First-principles data

With r2SCAN, we obtain for Au1 La1 S3 Sr1 (Cmcm) a centroid of the occupied S 3p PDOS (E_VBM = 0) of -2.31 eV.
Calculations on FrLaHgSe3 (Cmcm) with r2SCAN+rVV10 yield a centroid of the occupied Se 4p PDOS (E_VBM = 0) of -1.34 eV.
With r2SCAN, we obtain for TlCu3Se2 (C2/m) a centroid of the occupied Se 4p PDOS (E_VBM = 0) of -3.90 eV.
With r2SCAN+rVV10, we obtain for Cs1 Dy1 Se3 Zn1 (Cmcm) a centroid of the occupied Se 4p PDOS (E_VBM = 0) of -1.79 eV.
Calculations on Ba1 Se4 Sn2 Tl2 (C2/m) with r2SCAN+rVV10 yield a centroid of the occupied Sn 5s PDOS (E_VBM = 0) of -6.85 eV, a number of electrons in occupied 5p states per Sn atom of 2.1, a number of electrons in occupied 4p states per Se atom of 4.7 and a centroid of the occupied Se 4p PDOS (E_VBM = 0) of -2.75 eV.
With r2SCAN+rVV10, we obtain for Cs1 Mn1 Te3 Y1 (Cmcm) a centroid of the occupied Te 5s PDOS (E_VBM = 0) of -10.31 eV, a number of electrons in occupied 5p states per Te atom of 4.8 and a centroid of the occupied Te 5p PDOS (E_VBM = 0) of -1.76 eV.
Calculations on Tl2HgBr2 (P21/m) with r2SCAN+rVV10 yield a centroid of the occupied Br 4p PDOS (E_VBM = 0) of -2.48 eV.
With r2SCAN, we obtain for Cr4 Ga6 Se15 (Cm) a centroid of the occupied Se 4p PDOS (E_VBM = 0) of -2.88 eV.
Calculations on Au1 I4 In1 (I-4) with r2SCAN+rVV10 yield a centroid of the occupied I 5p PDOS (E_VBM = 0) of -2.19 eV.
Calculations on Hg1 I6 In2 Na2 (P-1) with r2SCAN+rVV10 yield a centroid of the occupied I 5p PDOS (E_VBM = 0) of -1.78 eV.
Calculations on Br1 Se1 U1 (P-1) with r2SCAN+rVV10 yield a centroid of the occupied Br 4p PDOS (E_VBM = 0) of -4.68 eV.
Calculations on Ac1 Na1 Te2 (R-3m) with r2SCAN+rVV10 yield a centroid of the occupied Te 5p PDOS (E_VBM = 0) of -1.27 eV.
With r2SCAN+rVV10, we obtain for Cs3GeS3 (C2/m) a centroid of the occupied S 3p PDOS (E_VBM = 0) of -1.51 eV.
With r2SCAN, we obtain for Mg2Si2As3P (C2) a centroid of the occupied P 3p PDOS (E_VBM = 0) of -2.61 eV.
With r2SCAN+rVV10, we obtain for KPSe2S (Immm) a centroid of the occupied S 3p PDOS (E_VBM = 0) of -3.68 eV.
Calculations on In1 Mg1 S4 Ti1 (Imma) with r2SCAN yield a centroid of the occupied S 3p PDOS (E_VBM = 0) of -3.43 eV.